- anatase titanium(IV) oxide, As interstitial (As_i), at the allowed chemical potentials that minimize its formation energy: r²SCAN with HSE06 band edges (remark: further charges may be stable) energy of formation for net charge +5 with the electron chemical potential at the VBM -11.09 eV, energy of formation for net charge +3 with the electron chemical potential at the VBM -5.29 eV
- MoFe2P12 [Pbcn], substitutional O on the P site (O_P), position 8d, fractional coordinates 0.09, 0.44, 0.36, growth limit with the lowest E_form for this defect: r²SCAN with HSE06 band edges energy of formation for net charge +1 with the electron chemical potential at the VBM 1.69 eV, energy of formation for net charge 0 with the electron chemical potential at the VBM 2.25 eV, energy of formation for net charge -1 with the electron chemical potential at the VBM 3.13 eV